DFT results

With DFT (r2SCAN), we obtain for MgPt5 (Cmmm, no. 65) a compression modulus of 226 GPa.
Calculations on Ag2CdSnS4 (I-42m) with r2SCAN+rVV10 yield an rms thermal displacement of Ag atoms parallel to c at 298 K of 0.201 Å, an rms displacement of Ag perpendicular to c at 298 K of 0.225 Å, an rms thermal displacement of Cd atoms parallel to c at 298 K of 0.170 Å, an rms displacement of Cd perpendicular to c at 298 K of 0.144 Å, an rms thermal displacement of Sn atoms parallel to c at 298 K of 0.120 Å and an rms displacement of Sn perpendicular to c at 298 K of 0.116 Å.
With DFT (r2SCAN), we obtain for Ca2Cu(AsO4)2·2H2O (P2_1/c, no. 14) a m(Cu) of 0.72 μ_B.
With r2SCAN + SOC, we obtain for holes in MgAlO(PO4) (P2_1/c, no. 14) (remark: The holes are so heavy that they may hop rather than move in bands, which the calculation assumes) a thermopower S with 1e+18 carriers/cm³ at 600 K of 808 uV/K, a thermopower S with 1e+19 carriers/cm³ at 600 K of 610 uV/K, a thermopower S with 1e+20 carriers/cm³ at 600 K of 412 uV/K and a thermopower S with 1e+21 carriers/cm³ at 600 K of 218 uV/K.
With DFT (r2SCAN), we obtain for ScFeRh4Al2 (P4/mmm) a compression modulus of 196 GPa.
Calculations on interstitial H in Cd4TeSe3 (Pmm2) (in the growth that favours it most) with r2SCAN+rVV10 with HSE06 band edges (remark: further charges may be stable) yield a formation energy at the VBM for charge state +1 of 0.93 eV and a formation energy at the VBM for charge state -1 of 3.27 eV.
Calculations on La2CoGa4Sn2 (I4/mmm, no. 139) with DFT (r2SCAN) yield a main component Vzz of the EFG tensor at La of -1.68 ×10²¹ V/m², a La quadrupolar asymmetry parameter ηQ of 0.08, a modulus of the lanthanum nuclear quadrupole coupling e²Qq/h of 8.39 MHz, a highest La NQR frequency of 1.80 MHz, a main component Vzz of the EFG tensor at Co of 0.59 ×10²¹ V/m² and a Co quadrupolar asymmetry parameter ηQ of 0.12.
With DFT (r2SCAN), we obtain for CaNiSe2 (Cmcm, no. 63) an electronic density of states near the Fermi level (within about 0.2 eV) of 0.471 states/eV per atom.
Calculations on C13H15NOS2 (P2_1, no. 4) with r2SCAN+rVV10 yield a main component Vzz of the EFG tensor at O of -16.8 ×10²¹ V/m², an O quadrupolar asymmetry parameter ηQ of 0.13, a modulus of the oxygen nuclear quadrupole coupling e²Qq/h of 10.4 MHz, a highest O NQR frequency of 3.10 MHz, a main component Vzz of the EFG tensor at N of -7.06 ×10²¹ V/m² and a N quadrupolar asymmetry parameter ηQ of 0.15.
Calculations on VNi15Sn4 (P4/mmm, no. 123) with DFT (r2SCAN) yield an unscreened Drude ħω_p of 1.82 eV, a smallest principal Drude plasma energy ħω_p of 1.37 eV, a lowest plasmon energy ħω_pl of 16.34 eV, a localised surface plasmon Q factor (−ε1/ε2) for 633 nm light of 0.47, a solar absorptance of an opaque sample of 34 % and a T_lum (film thickness 10 nm) of 21 %.
Calculations on FeSnSbO6 (P4_2nm, no. 102) (calculated at 600 K) with r2SCAN+U yield a phonon frequency below which 50% of the heat is carried for a grain size of 100 nm of 108 cm⁻¹ and a phonon frequency below which 90% of the heat is carried for a grain size of 100 nm of 257 cm⁻¹.
Calculations on Sr3Te2Se (P-3m1, no. 164) with r2SCAN+rVV10 yield a one-dimensional r.m.s. amplitude of vibration of strontium atoms at 0 K of 0.045 Å, a one-dimensional r.m.s. amplitude of vibration of tellurium atoms at 0 K of 0.040 Å and a one-dimensional r.m.s. amplitude of vibration of selenium atoms at 0 K of 0.045 Å.